Calculated properties

zinc-blende AlP (space group F-43m); PBEsol; unit cell volume: 164.3 Å³; number of atoms in the cell: 8
MgPtP (space group P-6m2); SevenNet-l3i5 (machine-learned potential); unit cell volume: 53.28 Å³; number of atoms in the cell: 3
MgFe2(PO4)2(OH)2·8H2O (space group P-1); r²SCAN+U; unit cell volume (41 atoms): 350.1 Å³
TaCr4CN4 (space group P3m1); MACE-MPA-0 (machine-learned potential); unit cell volume: 87.66 Å³; number of formula units Z: 1